Computed values

Crystal & Symmetry & Theory & Remark & Magnetic moment [μB per formula unit] \\
\hline
K2NiP & P21/m & r²SCAN+rVV10 & the magnetic order is undecided & 0.00 \\
MgVN2 & P63/mmc & DFT-LDA & - & 0.37 \\
PON & P-62c & DFT (PBEsol) & - & 0.00 \\
Y3CI3 & P-31m & r2SCAN meta-GGA & - & 0.76 \\